Nb-Mn-Rh compound Nb₅MnRh₄ in #123 by PET-OMat-S (machine-learned potential) → conventional cell volume 157.6 Å³, number of formula units Z 1
cesium copper phosphide (CsCu₄P₂) in #166 by r2SCAN meta-GGA → conventional cell volume (hexagonal axes) 378.8 Å³, number of formula units Z 3, volume per atom 18.04 Å³
Cu-In compound Cu₂In₃ in #164 by r2SCAN meta-GGA → conventional cell volume (Z = 1) 96.25 Å³, volume per atom 19.25 Å³
barium yttrium silver telluride (BaYAgTe₃) in #63 by r2SCAN meta-GGA → conventional cell volume (Z = 4) 788.4 Å³
barium titanium tin oxide (Ba₃Ti₂SnO₉) in #35 by r2SCAN meta-GGA → conventional cell volume (Z = 2) 401.3 Å³, volume per atom 13.38 Å³
C₁₄H₁₅BrN₂O₂ in #5 by r2SCAN+rVV10 → conventional cell volume (Z = 4) 1308 Å³
TiVC2 in P4/mmm by PW91 → conventional cell volume (4 atoms) 38.34 Å³
titanium tin sulfide (TiSnS₄) in #74 by PET-OMAD-S (machine-learned potential) → conventional cell volume (24 atoms) 505.2 Å³